| Formula | Symmetry | Case | Theory | Result |
|---|---|---|---|---|
| Na₂Ni₂PaS₄ | C2/m | - | r²SCAN shifted to the HSE06 gap | theoretical onset–gap separation (E_onset − E_gap) 0.03 eV; energy at which direct absorption first reaches 10 per micrometre 0.93 eV; absorption coefficient at 589 nm from direct transitions 20 per μm; ideal solar cell efficiency for a 0.5 μm thick absorber with direct absorption only 27.9 % |
| Ba₃Nb₅O₁₅ | P4/mbm | neutral V_Nb, Nb-rich chemical potentials, position 8j, (x, y, z) = (0.08, 0.21, 0.5) | DFT-r2SCAN | E_f (unrelaxed) 12.93 eV; change in total magnetic moment 0.0 Bohr magnetons |
| C2H3MnN9O | P21/c | - | r²SCAN with spin–orbit coupling | magnetocrystalline anisotropy K 0.021 MJ/m³; magnetic anisotropy ΔE 0.020 meV per magnetic atom |
| Ag2Si2O5 | Pbcn | - | r²SCAN with spin–orbit coupling | intrinsic σ/τ along the a axis at 900 K 0.00049 ×10¹⁸ per Ω m s; intrinsic b-axis conductivity per unit relaxation time (σ_b/τ) at T = 900 K 0.00042 ×10¹⁸ per Ω m s; σ_cc/τ at zero doping and T = 900 K 0.00034 ×10¹⁸ per Ω m s |
| Y4PtZn2Al | R-3m | - | DFT-r2SCAN | DOS(E_F) (with SOC) 0.46 per eV per atom; binding energy per atom relative to free atoms (SOC included) 4.14 eV atom⁻¹ |
| Cs₄RbK₃Cl₈ | R3̄m | - | r²SCAN+rVV10 | unsigned quadrupole coupling constant (QCC) of K 0.920 MHz; highest-frequency K NQR line 0.471 MHz |
| CsRb2OsO4 | I-4m2 | - | r²SCAN shifted to the HSE06 gap | theoretical onset–gap separation (E_onset − E_gap) 0.95 eV; energy at which direct absorption first reaches 10 per micrometre 4.15 eV; absorption coefficient at 589 nm from direct transitions 0.29 per μm; ideal solar cell efficiency for a 0.5 μm thick absorber with direct absorption only 4.3 % |
| Fe₃SnGe | R3̄m | - | DFT-r2SCAN | stiffness coefficient c11 202 GPa; stiffness coefficient c12 70.6 GPa; stiffness coefficient c13 31.8 GPa; stiffness coefficient c33 179 GPa; stiffness coefficient c44 34.5 GPa; stiffness coefficient c14 -15.5 GPa |